Computed values

compound	space group	system	method	result
BaO$_8$Cl$_2$	#70	substitutional fluorine on the oxygen site (FO) (2-fold site), 1-in-32 replacement	SevenNet-0 (machine-learned potential)	substitution energy -0.97 eV
MnSnS$_2$	#166	-	r²SCAN	net magnetic moment μ 0.95 Bohr magnetons per atom